First-principles data

Q: What does hybrid DFT (HSE06) give for Cd on Ga's site next to Sn on Ga's site in wurtzite GaN (P63mc)?
A: The E_bind (Fermi energy at the valence band edge, isolated defects minus complex) is 0.08 eV, the E_bind (Fermi energy at mid-gap, isolated defects minus complex) is 0.45 eV, the E_bind (Fermi energy at the conduction band edge, isolated defects minus complex) is 0.45 eV and the E_bind (neutral pair from neutral constituents, isolated defects minus complex) is 3.18 eV.

Task: estimate the hybrid DFT (HSE06) result for a Zn substitutional on In adjacent to a Zr substitutional on In (ZnIn–ZrIn) in bixbyite indium(III) oxide (Ia-3).
Answer: E_bind (Fermi energy at mid-gap, isolated defects minus complex) 0.48 eV, E_bind (Fermi energy at the conduction band edge, isolated defects minus complex) 0.48 eV and E_bind (neutral pair from neutral constituents, isolated defects minus complex) 2.27 eV

Q: What does DFT (r2SCAN) give for an Al substitutional on Ti adjacent to a N substitutional on O (AlTi–NO) in anatase titania (I41/amd)?
A: The E_bind ((Al_Ti-N_O)⁴⁺ formed from Al_Ti⁻ + N_O⁵⁺, isolated defects minus complex) is 0.93 eV, the E_bind ((Al_Ti-N_O)⁺ formed from Al_Ti⁻ + N_O²⁺, isolated defects minus complex) is 0.60 eV and the E_bind ((Al_Ti-N_O)²⁻ formed from Al_Ti⁻ + N_O⁻, isolated defects minus complex) is -0.36 eV.

Task: estimate the hybrid DFT (HSE06) result for a Si substitutional on Zn adjacent to an O vacancy defect (SiZn–VO) in B4 zinc(II) oxide.
Answer: E_bind ((Si_Zn-Vac_O)²⁺ formed from Si_Zn²⁺ + Vac_O⁰, isolated defects minus complex) -1.16 eV